[DFT-r2SCAN] tetragonal Mg₂Ir₂P (P4/mbm, #127): ΔEf = -0.49 eV/atom
[r²SCAN+rVV10] α-Ta(110) deposited on orthorhombic AlGaN₂(100) [wurtzite (11-20)], lattice match 2 (remark: this method failed a lab check: work of separation): work of separation W_sep = 3.16 J m-2
[DFT-HSE06] orthorhombic HfTeS (Aem2, #39): computed Eg = 0.33 eV
[DFT-HSE06] SrS3 (Aea2), N on S's site, site 8b at 0.14 0.17 0.64 (remark: further charges may be stable): acceptor ionization energy (0/1−) = 1.06 eV, (0/1−) acceptor level below the conduction band = 0.96 eV